First-principles data

Formula  Symmetry  System  Method  Remark  Result
alpha-quartz SiO2  -  boron–carbon complex (B(Si)–C(Si))  DFT-HSE06  -  binding energy E_b (energy cost of separating the pair) for E_F at midgap -0.16 eV; binding energy E_b (energy cost of separating the pair) for neutral defects 1.00 eV
sodium manganese chloride NaMnCl4  C2/c, No. 15  -  r2SCAN+U+rVV10  -  DOS effective mass m*_DOS (holes) 5.6 m₀; effective density of states in the valence band at room temperature 3.3e+20 per cm³; VB1–VB2 splitting in the spin channel of the VBM 0.01 eV
DyAl  Pbcm  -  DFT-r2SCAN  -  R at λ = 450 nm 49 %; R at λ = 550 nm 54 %; R at λ = 633 nm 56 %; R at λ = 650 nm 57 %
C2/c Ta6S(001) on P-6m2 WC(10-11)  -  -  r2SCAN+rVV10  -  ideal work of separation 5.19 J m-2; smallest cross-interface atomic separation 2.21 Å; Φ(Ta6S) − Φ(WC) -0.48 eV
intermetallic Ti3Fe8Sn  R3m, No. 160  -  DFT-r2SCAN  -  logarithmic derivative of the magnetic moment with respect to volume 1.15; bulk modulus 138 GPa
Ti3S2SeTe3  R3, No. 146  -  rev-vdW-DF2  -  R(589 nm) 44.30 %; optical constant n at 589 nm 2.875; extinction coefficient at 589 nm 2.373; optical constant n at 193 nm 1.466; extinction coefficient at 193 nm 1.392
lanthanum thorium cobalt boride LaThCo4B4  Cmmm, No. 65  -  r2SCAN+DMFT at 600 K with a fixed double counting, paramagnetic  -  paramagnetic DMFT band gap 0.0 eV; mass renormalisation factor within DMFT 1.11; γ per formula unit (DMFT) 8.1 mJ/(mol K²); largest unscreened (instantaneous) local moment along one axis within DMFT 1.39 μB; largest long-lived local moment along one axis in paramagnetic DMFT 0.04 μB
C6H6IN  P32  -  r2SCAN+rVV10  -  elastic stiffness C11 20.6 GPa; elastic stiffness C12 8.1 GPa; elastic stiffness C13 8.1 GPa; elastic stiffness C33 13.5 GPa; elastic stiffness C44 5.8 GPa; elastic stiffness C14 -2.7 GPa
lanthanum iridium aluminum silicide LaIrAl4Si2  P4/mmm, No. 123  193Ir Mössbauer parameters  DFT-r2SCAN  -  isomeric shift of iridium referred to Ir metal 0.98 mm/s
Rb2Mg5Sb4  Cmcm  -  r2SCAN+rVV10  -  principal component of the electric field gradient at the rubidium site 2.82 ×10²¹ V/m²; η_Q(Rb) 0.23; modulus of the rubidium nuclear quadrupole coupling e²Qq/h 9.09 MHz; highest zero-field quadrupole resonance frequency of the Rb nuclei 4.59 MHz
SiBr3  R-3, No. 148  -  DD-r2SCANH  -  calculated lowest direct band-gap energy E_dir 7.024 eV
SrGa2O4  P21/c  -  DFT-r2SCAN  -  electron effective mass for density of states calculations 0.37 m₀; effective density of states for electrons at room temperature 5.7e+18 per cm³; CB1–CB2 separation 1.56 eV; DOS effective mass m*_DOS (holes) 21 m₀; effective density of states in the valence band at room temperature 2.4e+21 per cm³; valence-band separation E_v1 − E_v2 0.00 eV
Nb4N4SO3  P1  -  r2SCAN+D3(BJ)-ATM  doubtful  conduction-band effective mass 0.97 m₀
lanthanum copper indium germanide La2Cu4InGe3  P-4m2, No. 115  -  DFT-r2SCAN  -  volume-specific absorption cross-section σ_abs/V of a small sphere in H₂O (400–700 nm) 16 μm²/μm³; volume-specific absorption cross-section σ_abs/V of a small sphere in H₂O (700–1350 nm) 7.7 μm²/μm³
Li4Cr3Sn2V3O16  P1, No. 1  -  r2SCAN+U  -  effective mass m_n* for electrons 4° away from the a axis 16 m₀
Mo2CSi  P-6m2, No. 187  (11-20) surface, 4.4 Å film  DFT-HSE06  -  work function 4.22 eV
CaPm3Mn4O12  Pm  -  r2SCAN+U  4f levels left out  calculated electronic band gap 0.00 eV
Zn4Se3S  P-43m, No. 215  temperature: 300, grain: 20, mass of: S, mass: 16.0  Boltzmann equation in the hybrid HSE06, with S's mass set to 16  -  direction-averaged κ_L (20 nm grains, 300 K, HSE06 phonon BTE, one element's mass modified) 3.33 W/m-K
intermetallic Ca2Pb  Pnma, No. 62  at 300 K  DFT-r2SCAN  -  lattice thermal conductivity (k_L) 1.3 W/m-K; phonon thermal conductivity of the isotopically pure crystal 1.3 W/m-K; lattice thermal conductivity of a polycrystal with 100 nm grains 0.93 W/m-K; lattice thermal diffusivity (D_lat) 1.0 mm²/s; C_V/V 1.23 MJ/(m³ K); heat-capacity-weighted anharmonic phonon linewidth as a percentage of frequency 2.7
Y6As3TeSe2  C2/m  -  r2SCAN+rVV10  -  CIELAB lightness L* 52; CIELAB a* (+ red, − green) -5; CIELAB yellow-blue coordinate b* -12; chroma C* 13
scandium titanium zinc oxide Sc2TiZnO  P4/mmm, No. 123  -  DFT-r2SCAN  metallic, and in good metals electrons carry most of the heat  Pugh ratio (K/G) 1.72; longitudinal speed of sound 6.65 km/s; transverse sound velocity 3.81 km/s; average elastic wave velocity v_m 4.23 km/s; Debye temperature T_D 505 K; minimum lattice contribution to the thermal conductivity 1.3 W/m-K
hafnium zirconium oxide HfZrO4  Pc, No. 7  scandium–hydrogen complex (Sc(Hf)–H(i)), an ordered alloy  DFT-HSE06  -  trap level E_t − E_v (+/0) 0.53 eV; trap depth E_c − E_t (+/0) 5.05 eV; trap level E_t − E_v (0/2-) 4.22 eV; trap depth E_c − E_t (0/2-) 1.37 eV
VP2O6  C2/c, No. 15  -  r2SCAN+U  -  slope of E_g versus pressure 0.1 meV/GPa; calculated slope of E_g versus the natural logarithm of volume -0.01 eV; calculated slope of the minimum direct gap vs. ln(V/V_0) -0.01 eV; logarithmic derivative of the magnetic moment with respect to volume 0.16; bulk modulus 87.4 GPa
V2MoO8  Cmm2  +2% biaxial strain in the (010) plane  evGW0@PBEsol  -  calculated lowest direct band-gap energy E_dir 2.966 eV
intermetallic Fe3Pd12Au  P4/mmm, No. 123  -  DFT-r2SCAN  -  electronic density of states N(E_F) with SO coupling 0.64 per eV per atom
monoclinic HfO2  -  tin–tantalum complex (Sn(Hf)–Ta(Hf))  DFT-HSE06  some electrons of Sn_Hf–Ta_Hf(-3) may be the host's own; shallow levels aren't counted  lowest stable charge state q_min -3 e
CsH2N  Cm, No. 8  -  DD-PBE0  -  calculated electronic band gap 4.90 eV
barium calcium magnesium phosphide BaCaMgP2  Cmc21, No. 36  conduction-band electrons  r2SCAN with spin–orbit coupling  -  max. power factor/τ (Seebeck magnitude ≥ 100 μV/K, T = 300 K) 3.7 ×10¹⁰ W/(m K² s); max. power factor/τ (Seebeck magnitude ≥ 100 μV/K, T = 600 K) 12 ×10¹⁰ W/(m K² s); max. power factor/τ (Seebeck magnitude ≥ 100 μV/K, T = 900 K) 30 ×10¹⁰ W/(m K² s)
AgPO3  P21/c  Eu on Ag's site  r2SCAN with HSE06 band edges  further charges may be stable  E_ZPL (electron capture, initial charge +2) 2.58 eV; relaxation energy for electron capture in charge state +2 0.53 eV; average phonon energy for electron capture in charge state +2 54 meV; classical energy barrier to non-radiative electron capture by the defect in charge state +2 1.96 eV; peak emission energy E_em for electron capture at charge +2 (if radiative) 2.04 eV; FWHM at room temperature of the luminescence from electron capture by a centre of charge +2 0.45 eV
scandium aluminum chromium oxide Sc2AlCrO6  R3, No. 146  -  r2SCAN+U and HSE06  -  piezoelectric stress coefficient e_33 maximized over crystal orientation 1.84 C m⁻²; effective d_33 along the optimum direction 8.0 pC/N; largest shear piezoelectric modulus d 7.4 pC/N; abs(d_h) 5.7 pC/N; maximum longitudinal piezoelectric voltage coefficient 54.0 mV m/N; maximum k_t² 8.7 %
Sc3AuCN  P-3m1, No. 164  -  DFT-r2SCAN  -  Sc 3d orbital occupancy per atom 1.7; DOS-weighted average of E − E_F over occupied Sc 3d states -2.65 eV; Au 5d orbital occupancy per atom 9.7; DOS-weighted average of E − E_F over occupied Au 5d states -4.98 eV; C 2p orbital occupancy per atom 3.5; DOS-weighted average of E − E_F over occupied C 2p states -1.63 eV
actinium bromide AcBr3  R-3c, No. 167  -  G0W0 with spin-orbit coupling  -  calculated electronic band gap 7.04 eV